Calculated properties

Formula & Symmetry & Method & Remark & Result \\
\hline
CsCl-type HfCo & - & MACE-MPA-0 (machine-learned potential) & - & unit cell volume 31.20 Å³; number of atoms in the cell 2 \\
tetragonal Mo$_{4}$O$_{5}$ & I4/m & DFT (LDA) & doubtful: the cell's symmetry or starting geometry may have kept it from a lower structure & unit cell volume (Z = 2) 191.5 Å³ \\
hexagonal CsLuS$_{2}$ & P6$_{3}$/mmc & DFT-PBEsol & - & volume of the conventional unit cell (Z = 2) 213.7 Å³ \\
monoclinic Fr$_{2}$Na$_{3}$H$_{5}$ & C2/m & DFT (r2SCAN) & - & unit-cell volume (20 atoms) 451.2 Å³ \\